Calculated properties

Compound & Method & Remark & Valence band step from the top layer to the bottom layer [eV] \\
\hline
GeI2/WTeSe van der Waals heterostructure & r2SCAN+rVV10 with HSE06 band edges & this method failed a lab check: barrier for holes & 0.871 \\
PbFI on MoTeS & r2SCAN+rVV10 with HSE06 band edges & this method failed a lab check: barrier for holes & 0.716 \\
LaOCl/MoS2 van der Waals heterostructure & r2SCAN+rVV10 with HSE06 band edges & this method failed a lab check: barrier for holes & 1.82 \\
CaI2/ZrSe3 van der Waals heterostructure & r2SCAN+rVV10 with HSE06 band edges & this method failed a lab check: barrier for holes & 1.31 \\
Mo0.5W0.5Se2/PtS2 van der Waals heterostructure & r2SCAN+rVV10 with HSE06 band edges & this method failed a lab check: barrier for holes & -1.381 \\
GaSe/MoSeS van der Waals heterostructure & r2SCAN+rVV10 with HSE06 band edges & this method failed a lab check: barrier for holes & 0.059 \\
PtSeTe/PtSe2 van der Waals heterostructure & r2SCAN+rVV10 with HSE06 band edges & this method failed a lab check: barrier for holes & -0.853 \\
BN on HfSe2 & r2SCAN+rVV10 with HSE06 band edges & this method failed a lab check: barrier for holes & 0.799 \\
Mg(OH)2/WSSe van der Waals heterostructure & r2SCAN+rVV10 with HSE06 band edges & this method failed a lab check: barrier for holes & 0.475 \\
SnSb2Te4 on TiNBr & r2SCAN+rVV10 with HSE06 band edges & unreliable, as it has next to no gap; this method failed a lab check: barrier for holes & -1.26 \\
PtTeS on WTeS & r2SCAN+rVV10 with HSE06 band edges & this method failed a lab check: barrier for holes & 0.348 \\
MoSeTe on HfS2 & r2SCAN+rVV10 with HSE06 band edges & unreliable, as it has next to no gap; this method failed a lab check: barrier for holes & -1.743 \\